Simulation summary

TaNb (Cmme) / PBEsol / clean-limit coherence length 30 nm / λ × mean-squared phonon energy 274 meV² / superconducting gap anisotropy on the Fermi surface 23 % / λL (clean limit) 34 nm / ω_log 13.1 meV
Th2CN (R-3m) / PBEsol / clean-limit coherence length 265 nm / λ × mean-squared phonon energy 516 meV² / superconducting gap anisotropy on the Fermi surface 37 % / λL (clean limit) 52 nm / ω_log 26.4 meV
intermetallic KCd2 (Imma) / PBEsol / clean-limit coherence length 2234 nm / λ × mean-squared phonon energy 31 meV² / λL (clean limit) 55 nm / ω_log 6.6 meV